## Ag9BaIn4 (I4/mcm)
r²SCAN results
formation enthalpy: -0.18 eV atom⁻¹

## hexagonal Li2O2 (P63/mmc)
r²SCAN results
highest polar longitudinal optical phonon frequency: 705 cm^-1